Simulation summary

We ran r2SCAN on LaAgIn (P-62m) and found that its unit cell volume is 233.1 Å³ and its number of atoms in the cell is 9.

We ran r2SCAN on Mn₂Fe₃Ga₃ (C2/m) and found that its unit cell volume (16 atoms) is 209.4 Å³.

We ran LDA on fluorite-type MgF₂ and found that its unit cell volume is 116.3 Å³ and its number of formula units Z is 4.

When Ni₂Pd₉AlTe₂ (P4/mmm) is calculated with r2SCAN, the unit cell volume is 228.5 Å³, the number of formula units Z is 1 and the volume per atom is 16.32 Å³.

We ran PBE on In₂GaAlO₆ (R3) and found that its unit cell volume (hexagonal axes) is 337.9 Å³, its number of formula units Z is 3 and its volume per atom is 11.26 Å³.

We ran r2SCAN+rVV10 on CsSrH₃ (Pm-3m) and found that its unit cell volume is 112.7 Å³ and its number of atoms in the cell is 5.

When Mg₂ScAg (P4mm) is calculated with r2SCAN+SOC, the unit cell volume (4 atoms) is 83.32 Å³ and the volume per atom is 20.83 Å³.

When PdPt₃B₂ (Pm) is calculated with r2SCAN, the unit cell volume (Z = 1) is 78.12 Å³.

We ran PET-MAD-S 1.6 (machine-learned potential) on Ca₄ZrPd₅ (P4/mmm) and found that its unit cell volume (Z = 1) is 210.0 Å³.

We ran r2SCAN on HgInF₅ (Cmcm) and found that its unit cell volume (Z = 4) is 404.1 Å³ and its volume per atom is 14.43 Å³.

When TiVO₄ (I4₁md) is calculated with PET-OMat-S (machine-learned potential), the unit cell volume is 252.1 Å³ and the number of atoms in the cell is 24.

We ran r2SCAN on La₂NbAg (R-3m) and found that its unit cell volume (hexagonal axes, Z = 6) is 623.8 Å³.

When B1 CaTe is calculated with PET-OMat-S (machine-learned potential), the unit cell volume is 262.1 Å³ and the number of atoms in the cell is 8.

We ran EAM (force field) on W₅Al (C2/m) and found that its unit cell volume is 194.9 Å³, its number of atoms in the cell is 12 and its volume per atom is 16.24 Å³.

We ran PBEsol on SrGa₂ZrO₆ (R32) and found that its unit cell volume (hexagonal axes) is 332.3 Å³, its number of formula units Z is 3 and its volume per atom is 11.08 Å³.

When LaRuIn5 (P4/mmm) is calculated with r2SCAN, the unit cell volume is 169.6 Å³, the number of atoms in the cell is 7 and the volume per atom is 24.23 Å³.

We ran vdW-DF on YCl₃ (Pmmn) and found that its unit cell volume is 227.5 Å³ and its number of atoms in the cell is 8.

When TiPdS₂ (P-6m2) is calculated with PBEsol, the unit cell volume is 68.51 Å³ and the number of atoms in the cell is 4.

When Li₃SbS₄ (P-43m) is calculated with r2SCAN, the unit cell volume is 173.2 Å³ and the number of atoms in the cell is 8.

When V2Co3Ni (Cmmm) is calculated with MS-PBEl, the unit cell volume is 131.3 Å³ and the number of formula units Z is 2.

When La₂NiPdZn (Cm) is calculated with optB88-vdW, the unit cell volume (10 atoms) is 219.6 Å³.

When InGaO₃ (R3c) is calculated with PBEsol, the unit cell volume (hexagonal axes, 30 atoms) is 331.8 Å³.

We ran CHGNet 0.3.0+D3(BJ) (machine-learned potential) on TiSn₂S₆ (P-3m1) and found that its unit cell volume (9 atoms) is 188.9 Å³.

When Ag₂Ga₂TeS₃ (C2) is calculated with r2SCAN, the unit cell volume (16 atoms) is 376.7 Å³.